Simulation summary

- B2PSb (R3m), +4.5% (11-20) biaxial strain: PBEsol on HSE06 bands + spin-orbit coupling (remark: doubtful) p-type carrier mobility at 300 K (orientational average) 1862 cm²/Vs, average μh in the strain plane at 300 K 1075 cm²/Vs, hole mobility μ⊥ at 300 K (perpendicular to the strain plane) 3436 cm²/Vs